r2SCAN predicts that Zr(Se2O5)(SeO4) in Cc, no. 9 has a distance to the next valence band of 0.00 eV.
r²SCAN+rVV10 predicts that Pnnm OsAs2(010) on F-43m InP(110) has a work of separation of 0.980 J/m², a shortest distance across of 2.28 Å and an interface dipole of 0.115 eV.
HSE06 gives Mg2PtTi2O8 in C2/m, no. 12 a net magnetic moment of 0.00 μB/atom.
r²SCAN+rVV10 gives Sr6Sb2N in P2_1/c, no. 14 an electrons per atom (filled shells, Sb 5s) of 1.8, a band centre from the Fermi level (filled shells, Sb 5s) of -9.91 eV, an electrons per atom (filled shells, Sb 5p) of 4.9, a band centre from the Fermi level (filled shells, Sb 5p) of -3.12 eV, an electrons per atom (filled shells, N 2p) of 4.9 and a band centre from the Fermi level (filled shells, N 2p) of -3.23 eV.
r2SCAN gives RbGaO2 in I-42d, no. 122 a hole mass (harmonic mean over directions) of 3.587 m_e.
r²SCAN+rVV10 shifted to the HSE06 gap gives Cs6H2ClF3 in C2/m, no. 12 a refractive index at long wavelengths of 1.60, an electronic permittivity of 2.57, a refractive index at 589 nm of 1.63, a birefringence at long wavelengths of 0.009, a birefringence at 589 nm of 0.010 and a Abbe number of 34.
r2SCAN predicts that Cs4BaP6O18 in P31c, no. 159 has a field gradient Vzz (Ba) of 5.48 ×10²¹ V/m², a field gradient's asymmetry (Ba) of 0.00, a quadrupole coupling size (Ba) of 31.3 MHz and a highest NQR line (Ba) of 15.6 MHz.
PBEsol+DMFT gives TiCoGe in Pnma, no. 62 a computed band gap of 0.00 eV.
r²SCAN+rVV10 gives RaCaAs2 in P-6m2 an interband ε2 (0.5 eV) of 0.50, an interband ε2 (0.75 eV) of 0.59, an interband ε2 (1 eV) of 0.46, an interband ε2 (1.25 eV) of 0.92, an interband ε2 (1.5 eV) of 0.91 and an interband ε2 (2 eV) of 4.3.
r²SCAN+rVV10 predicts that K4AuBr3 in Cmmm, no. 65 has a mean Bader charge (K) of 0.83 e, a mean Bader charge (Au) of -0.80 e and a mean Bader charge (Br) of -0.84 e.
r2SCAN predicts that YRuZn in Pnma, no. 62 has a field gradient Vzz (Zn) of -3.21 ×10²¹ V/m², a field gradient's asymmetry (Zn) of 0.47, a quadrupole coupling size (Zn) of 9.47 MHz and a highest NQR line (Zn) of 2.73 MHz.
r²SCAN+rVV10 with HSE06 band edges gives selenium substituting for tellurium in dipotassium tritelluride in Pnma, no. 62 (Wyckoff position 4c at (0.02, 0.25, 0.7), growth conditions giving the defect its lowest formation energy) a formation energy with Fermi level at valence band top (charge 0) of 0.10 eV and a formation energy with Fermi level at valence band top (charge -1) of 1.57 eV.
r2SCAN predicts that ordered Mg2.5Zn0.5In in P6_3/mmc, no. 194 has a permittivity at 633 nm (ε1) of -22 and a permittivity at 633 nm (ε2) of 54.
HSE06 predicts that C8H20N6S2 in Cc, no. 9 has a computed band gap of 4.70 eV.
r2SCAN gives Ca2SiS8O28 in P2_1/c, no. 14 an electron mass (at 22° from a) of 0.75 m_e, an electron mass (along b) of 0.79 m_e and an electron mass (at 15° from [101]) of 0.81 m_e.
r²SCAN+rVV10 predicts that yttrium(III) fluoride(1 1 0) in Pm-3m, no. 221 has a surface energy of 0.86 J/m2.